Calculated properties

Calculations on CeCo2Br8 in #15 with r²SCAN+U+rVV10 yield a paramagnetic Curie–Weiss temperature of -3.8 K. Calculations on tetragonal TiVPt$_{2}$ in P4/mmm with r2SCAN yield a paramagnetic Curie–Weiss temperature of -330 K. Calculations on trigonal RuPd$_{7}$Pt$_{4}$ in P$\bar{3}$m1 with r2SCAN yield a paramagnetic Curie–Weiss temperature of 227 K and a magnon bandwidth of 564 meV. With r2SCAN, we obtain for cubic V$_{6}$InGe in Pm$\bar{3}$ (remark: With all its spins parallel, the crystal lies 39 meV per spin above this order in r2SCAN, which is far less than in the model. So its spins don't follow the model, and none of these values can be relied on) a paramagnetic Curie–Weiss temperature of -1110 K. Calculations on rhombohedral CaNi$_{3}$(CO$_{3}$)$_{4}$ in R32 with r²SCAN+U yield a paramagnetic Curie–Weiss temperature of 1.9 K. With r2SCAN, we obtain for Sc3Fe4P4 in Immm (remark: With all its spins parallel, the crystal lies 28 meV per spin above this order in r2SCAN, which is far more than in the model. So its spins don't follow the model, and none of these values can be relied on) a paramagnetic Curie–Weiss temperature of 839 K. With r²SCAN+U, we obtain for Bi2FeAlO6 in R3 a paramagnetic Curie–Weiss temperature of -61 K. With r²SCAN+U, we obtain for tetragonal Y$_{2}$MnO$_{4}$(AsO$_{4}$) in I$\bar{4}$m2 a paramagnetic Curie–Weiss temperature of -3.9 K. Calculations on Ag2RuF6 in #12 with r2SCAN yield a paramagnetic Curie–Weiss temperature of -0.44 K.